First-principles data

Crystal; Functional; Valence band offset (LaOS relative to InP) [eV]; Conduction band offset (LaOS relative to InP) [eV]
orthorhombic LaOS(201)/cubic InP(100) interface; r²SCAN+rVV10 with HSE06 band edges; -0.348; 0.783